* Se [P3121]: PBE+D3(BJ) cell volume (3 atoms) 73.28 Å³
* MgCdZnSe3 [Imm2, No. 44]: r2SCAN cell volume V 310.4 Å³, number of formula units Z 2